Calculated properties

CaBeP in P6₃/mmc
functional: r2SCAN meta-GGA
cell volume V: 101.9 Å³
number of atoms in the cell: 6
volume per atom: 16.99 Å³

AuHf₇O₁₆ in P1
functional: r2SCAN meta-GGA
cell volume V: 270.5 Å³
number of formula units Z: 1

RbScS₂ in R-3m
functional: GGA-PBEsol
cell volume V (hexagonal axes, Z = 3): 281.5 Å³

Cu₆GaPb in Pmm2
functional: GGA-PBEsol
cell volume V (8 atoms): 108.2 Å³

KHSiO3 in Cmce
functional: r2SCAN+rVV10
cell volume V (Z = 16): 1222 Å³

RuIrCu₂Al₂ in Fmm2
functional: HSE06 hybrid DFT
cell volume V (Z = 4): 324.4 Å³

Pd₂GeSb in Pmc2₁
functional: GGA-PBEsol
cell volume V: 143.9 Å³
number of formula units Z: 2

MgZn₅Te₂Se₄ in Cm
functional: r2SCAN meta-GGA
cell volume V: 606.6 Å³
number of atoms in the cell: 24

ScAl₃O₆ in Cm
functional: GGA-PBEsol
cell volume V: 201.1 Å³
number of formula units Z: 2

RbLiCeO3 in Cmcm
functional: r2SCAN meta-GGA
cell volume V (Z = 4): 392.6 Å³
volume per atom: 16.36 Å³

brucite MgH₂O₂
functional: r2SCAN+rVV10
cell volume V (Z = 1): 38.69 Å³
volume per atom: 7.737 Å³

wolframite-type MnMoO4 in P2/c
functional: PBE+U
cell volume V (Z = 2): 142.7 Å³
volume per atom: 11.89 Å³